Formula  Space group  Case  Theory  Result  expt.
(101)-oriented BiY2O2 surface  I4/mmm, no. 139  -  r²SCAN+rVV10  surface energy 1.03 J/m²  -
CoNi2KO6  Cmcm, no. 63  -  r²SCAN+U  volume 12.8 Å³ per atom  -
rock salt MgS  Fm-3m, no. 225  -1.5% uniaxial strain along [110]  GGA-PBEsol  calculated band gap 2.66 eV  -
BaLi2SiS4  I-42m, no. 121  -  r²SCAN+rVV10  density 2.94 g/cm³; energy above competing phases -30 meV/atom; cohesive energy 4.43 eV/atom  -
PaAu2In  Fm-3m  -  r²SCAN  density 14.21 g/cm³; energy above competing phases 5 meV/atom; cohesive energy 4.38 eV/atom; states at Fermi level 0.53 per eV per atom  -
AgO  Pm-3n, no. 223  -  GGA-PBE  net magnetic moment 0.00 μB per atom  -
ordered YSc0.5In0.5N2  R-3m, no. 166  -  GGA-PBE  calculated band gap 0.83 eV  -
CoNiCl4  Imma, no. 74  -  r²SCAN+U  formation energy -1.05 eV per atom  -
BiSbSe2Te  -  2D slab, two layers, parallel, Se over Se  PBEsol+D3(BJ)  binding energy of the two layers 0.388 J/m²  -
Ir2EuGeAs  P4/nmm, no. 129  -  r²SCAN  volume 18.5 Å³ per atom  -
LaRuIrBe2  I4mm  -  r²SCAN  formation energy -0.33 eV per atom  -
ordered Si0.25Ge0.75O2  P2, no. 3  -  r²SCAN  volume 8.8 Å³ per atom  -
(10-10)-oriented AlNi surface  R-3m, no. 166  6.2 Å film  GGA-PBEsol  mean distance to the nearest neighbour 2.408 Å; distance between the film's outermost nuclei 5.258 Å; shortest distance between two atoms 2.379 Å  -
ordered K0.5Na0.5NO3  Cc, no. 9  -  r²SCANh  volume 13.6 Å³ per atom  -
antiperovskite RhFe3N  -  -  r²SCAN  formation energy -0.14 eV per atom  -
Cu3Mn4IrO12  R-3  -  r²SCAN  density 6.98 g/cm³; energy above competing phases 99 meV/atom; cohesive energy 4.70 eV/atom; states at Fermi level 0.09 per eV per atom  -
zinc-blende AlAs  F-43m  +1.5% biaxial strain in the (110) plane  GGA-PBEsol  shear modulus (Hill average) 39.25 GPa; Young's modulus (Hill average) 98.24 GPa; energy relative to the unstrained cell 4.648 meV/atom; mean in-plane stress, positive in tension 2.167 GPa; Poisson's ratio (Hill average) 0.252  unstrained AlAs (F-43m): shear modulus = 44 GPa, Young's modulus = 116 GPa, Poisson's ratio = 0.27
NbWSe4  Pmn21  sheet, 1 layer  PBE+D3(BJ)  cleavage energy 0.67 J/m²  -
Ti2TaB6  R-3m, no. 166  -  PET-OMAD-S (machine-learned potential)  bulk modulus 242 GPa  -
CoIBr  P3m1, no. 156  double counting: following, kelvin: 600  PBEsol+DMFT at 600 K, paramagnetic  gap of the paramagnet by DMFT 3.5 eV; paramagnet's largest lasting local moment along one axis by DMFT 2.9 μB; largest instantaneous local moment along one axis by DMFT 2.94 μB  -
ordered Si0.5Ge0.25Sn0.25  Pmm2, no. 25  +2.25% biaxial strain in the (001) plane  GGA-PBEsol  shear modulus (Hill average) 42.71 GPa; Young's modulus (Hill average) 104.3 GPa; energy relative to the unstrained cell 8.423 meV/atom; mean in-plane stress, positive in tension 2.475 GPa; Poisson's ratio (Hill average) 0.222; longitudinal speed of sound in a polycrystal 5.331 km/s  -
CmTa4C5  C2/m, no. 12  -  the Hubbard-I limit (on PBEsol, with multiplets scaled as the lanthanides' are)  f ion's valence in the Hubbard-I limit 3; energy to bring an electron from the filled bands into the f shell, in the Hubbard-I limit 4.6 eV  -
AuKPo  P63/mmc, no. 194  -  r²SCAN  net magnetic moment 0.00 μB per atom  -
HO–Si(NH)–CH2–Si–OH dimer under +0.5% strain  -  -  VASP (PBE, initial state)  Si 2p shift of the left atom 0.49 eV; Si 2p shift of the right atom 0.39 eV  -